Simulation summary

Calculations on Ta3VC2 in P3m1 with DFT-PBEsol yield a bulk resistivity at room temperature of 26 micro-ohm cm.